Calculated properties

According to r²SCAN with HSE06 band edges, Ta on Sr's site in cubic SrTiO3 in Pm-3m (remark: further charges may be stable; The perfect crystal gains by a distortion that a defect or a carrier set off in another calculation, so it is probably unstable at 0 K, and these numbers are for the undistorted form) has a mean phonon energy of the q → q + 1 hole-capture transition with q = +2 of 63 meV and a photoluminescence linewidth at 300 K for recombination of a valence-band hole with the defect in charge state +2 of 0.60 eV.